Simulation summary

With r²SCAN+rVV10, we obtain for MgP$_{2}$Se$_{6}$Sr (space group Pc) a conventional cell volume of 492.6 Å³, a number of formula units Z of 2 and a volume per atom of 24.63 Å³.
Calculations on Cs$_{2}$UO$_{2}$Br$_{4}$ (dicesium uranyl tetrabromide) (space group P2$_{1}$/c) with r²SCAN+rVV10 yield a conventional cell volume of 589.7 Å³ and a number of atoms in the cell of 18.
With optB88-vdW, we obtain for monoclinic Ni$_{3}$Ta a conventional cell volume of 197.1 Å³ and a number of atoms in the cell of 16.
With DFT-LDA, we obtain for rock-salt uranium(III) nitride a conventional cell volume of 109.6 Å³ and a number of formula units Z of 4.
With r²SCAN+rVV10, we obtain for AgMg$_{3}$Sb$_{3}$ (space group P2$_{1}$) a conventional cell volume of 380.2 Å³ and a number of formula units Z of 2.
With PET-MAD-S 1.6 (machine-learned potential), we obtain for RaSr2Cd6As6 (space group P-31m) a conventional cell volume of 405.7 Å³ and a number of atoms in the cell of 15.
With r2SCAN meta-GGA, we obtain for V2TcFe (space group Fm-3m) a conventional cell volume (16 atoms) of 209.1 Å³.
With r²SCAN+rVV10, we obtain for GeSSb (space group P222$_{1}$) a conventional cell volume of 326.6 Å³ and a number of atoms in the cell of 12.
With HSE06 hybrid DFT, we obtain for Sr3Lu(BO3)3 (space group Cmc21) a conventional cell volume (Z = 4) of 814.7 Å³.
With rigid-ion Morse (force field), we obtain for GeO$_{4}$Si (space group I$\bar{4}$m2) a conventional cell volume of 226.4 Å³ and a number of formula units Z of 2.
With r2SCAN meta-GGA, we obtain for Cl$_{6}$Fr$_{2}$InTl (space group Fm$\bar{3}$m) a conventional cell volume (Z = 4) of 1381 Å³.
Calculations on NaAlBr$_{4}$ (sodium aluminum bromide) (space group I$\bar{4}$2m) with r²SCAN+rVV10 yield a conventional cell volume of 383.3 Å³ and a number of formula units Z of 2.
Calculations on As$_{2}$PSb$_{3}$Y$_{6}$ (space group C2/m) with MACE-MPA-0 (machine-learned potential) yield a conventional cell volume of 646.9 Å³ and a number of formula units Z of 2.
With r²SCAN+rVV10, we obtain for La$_{3}$Li$_{6}$Te$_{8}$Tl (space group P$\bar{3}$m1) a conventional cell volume of 551.2 Å³ and a number of formula units Z of 1.
Calculations on Cu$_{2}$PdSn (space group Pmmn) with r2SCAN meta-GGA yield a conventional cell volume (8 atoms) of 117.5 Å³.
Calculations on BeCs$_{2}$I$_{4}$ (space group Pnma) with r²SCAN+rVV10 yield a conventional cell volume of 1196 Å³ and a number of atoms in the cell of 28.